Simulation summary

trigonal BaTa2O6 (#162), Mo_Ta center, in the growth that favours it most by r²SCAN with HSE06 band edges (remark: further charges may be stable) → formation energy with Fermi level at valence band top (charge +1) -2.34 eV, formation energy with Fermi level at valence band top (charge -1) 5.10 eV, formation energy with Fermi level at valence band top (charge -2) 9.87 eV
monoclinic SrCa5S6 (#12), Vac_S center, site 8j at 0.24 0.33 0.75, in the growth that favours it most by r²SCAN with HSE06 band edges (remark: further charges may be stable) → formation energy with Fermi level at valence band top (charge +2) -4.13 eV, formation energy with Fermi level at valence band top (charge +1) -2.39 eV, formation energy with Fermi level at valence band top (charge 0) 0.49 eV
rhombohedral TlBiS2 (#166), Vac_S center, in the growth that favours it most by r²SCAN+rVV10 with HSE06 band edges (remark: further charges may be stable) → formation energy with Fermi level at valence band top (charge +2) 0.05 eV, formation energy with Fermi level at valence band top (charge +1) 0.68 eV, formation energy with Fermi level at valence band top (charge 0) 1.11 eV
La3BeAlS7 (P63), Mg on La's site, in the growth that favours it most by r²SCAN with HSE06 band edges → formation energy with Fermi level at valence band top (charge +1) 1.16 eV, formation energy with Fermi level at valence band top (charge 0) 1.81 eV, formation energy with Fermi level at valence band top (charge -1) 2.46 eV
Ba2LaNbO6 (C2/m), Zr on La's site, in the growth that favours it most by r²SCAN with HSE06 band edges (remark: further charges may be stable) → formation energy with Fermi level at valence band top (charge +2) -4.76 eV, formation energy with Fermi level at valence band top (charge +1) -3.73 eV
hexagonal BaAgSb (#194), Vac_Ba center, in the growth that favours it most by r²SCAN+rVV10 with HSE06 band edges → formation energy with Fermi level at valence band top (charge 0) 1.26 eV, formation energy with Fermi level at valence band top (charge -1) 1.26 eV, formation energy with Fermi level at valence band top (charge -2) 1.29 eV
orthorhombic BaTeS3 (#62), Co_Te center, in the growth that favours it most by r²SCAN+rVV10 with HSE06 band edges → formation energy with Fermi level at valence band top (charge +3) 0.14 eV, formation energy with Fermi level at valence band top (charge +2) 0.36 eV, formation energy with Fermi level at valence band top (charge +1) 1.04 eV, formation energy with Fermi level at valence band top (charge 0) 1.83 eV, formation energy with Fermi level at valence band top (charge -1) 3.01 eV, formation energy with Fermi level at valence band top (charge -2) 4.72 eV
BiSnSbO6 (P312), Si on Sb's site, in the growth that favours it most by r²SCAN with HSE06 band edges (remark: further charges may be stable) → formation energy with Fermi level at valence band top (charge +1) 3.52 eV, formation energy with Fermi level at valence band top (charge 0) 2.57 eV, formation energy with Fermi level at valence band top (charge -1) 3.17 eV
rhombohedral Mg3TeO6 (#148), Mn_Mg center, in the growth that favours it most by r²SCAN with HSE06 band edges → formation energy with Fermi level at valence band top (charge +2) -3.63 eV, formation energy with Fermi level at valence band top (charge +1) -2.02 eV, formation energy with Fermi level at valence band top (charge -2) 11.03 eV
orthorhombic TlAlSiO4 (#62), Pb_Tl center, in the growth that favours it most by r²SCAN with HSE06 band edges (remark: further charges may be stable) → formation energy with Fermi level at valence band top (charge +1) -2.81 eV, formation energy with Fermi level at valence band top (charge 0) 0.85 eV, formation energy with Fermi level at valence band top (charge -1) 6.02 eV
orthorhombic InAlN2 (#26), Sn_In center, in equilibrium with the phases into which the crystal would decompose by r²SCAN with HSE06 band edges → formation energy with Fermi level at valence band top (charge +1) -1.62 eV, formation energy with Fermi level at valence band top (charge 0) 0.86 eV
monoclinic SrB2S4 (#14), Vac_S center, site 4e at 0.37 0.6 0.83, in the growth that favours it most by r²SCAN with HSE06 band edges (remark: further charges may be stable) → formation energy with Fermi level at valence band top (charge +2) -0.94 eV, formation energy with Fermi level at valence band top (charge +1) 1.04 eV, formation energy with Fermi level at valence band top (charge 0) 2.38 eV, formation energy with Fermi level at valence band top (charge -1) 4.71 eV, formation energy with Fermi level at valence band top (charge -2) 8.23 eV
orthorhombic Sr2GaAlSe5 (#36), Si_Al center, in the growth that favours it most by r²SCAN+rVV10 with HSE06 band edges → formation energy with Fermi level at valence band top (charge +1) -0.31 eV, formation energy with Fermi level at valence band top (charge 0) 0.82 eV, formation energy with Fermi level at valence band top (charge -1) 2.31 eV
Nb2P4O15 (P21), O vacancy, site 2a at 0.48 0.77 0.72, in the growth that favours it most by r²SCAN with HSE06 band edges (remark: further charges may be stable) → formation energy with Fermi level at valence band top (charge +2) -5.55 eV, formation energy with Fermi level at valence band top (charge +1) -2.40 eV, formation energy with Fermi level at valence band top (charge 0) 1.81 eV
monoclinic BaW2TeO9 (#4), O_i center, in the growth that favours it most by r²SCAN with HSE06 band edges (remark: further charges may be stable) → formation energy with Fermi level at valence band top (charge +2) 0.00 eV, formation energy with Fermi level at valence band top (charge +1) 0.97 eV, formation energy with Fermi level at valence band top (charge 0) 2.19 eV, formation energy with Fermi level at valence band top (charge -2) 7.57 eV
monoclinic BiIn3S4 (#9), Vac_S center, site 4a at 0.37 0.22 0.07, in the growth that favours it most by r²SCAN+rVV10 with HSE06 band edges (remark: further charges may be stable) → formation energy with Fermi level at valence band top (charge +2) -1.29 eV, formation energy with Fermi level at valence band top (charge 0) 0.50 eV
hexagonal WSeS (#187), Se_S center, in the growth that favours it most by r²SCAN+rVV10 with HSE06 band edges → formation energy with Fermi level at valence band top (charge 0) -0.05 eV, formation energy with Fermi level at valence band top (charge -1) 1.77 eV
La4Bi2O9 (P1), F on O's site, site 1a at 0.17 0.6 0.58, in the growth that favours it most by r²SCAN with HSE06 band edges → formation energy with Fermi level at valence band top (charge +1) -1.86 eV, formation energy with Fermi level at valence band top (charge -1) 3.00 eV
trigonal Rb2TbYO4 (#164), Vac_Rb center, in the growth that favours it most by r²SCAN with HSE06 band edges (remark: further charges may be stable) → formation energy with Fermi level at valence band top (charge 0) 1.59 eV, formation energy with Fermi level at valence band top (charge -1) 2.40 eV
orthorhombic Sr3SiO (#62), Si_O center, in the growth that favours it most by r²SCAN+rVV10 with HSE06 band edges → formation energy with Fermi level at valence band top (charge -2) 3.67 eV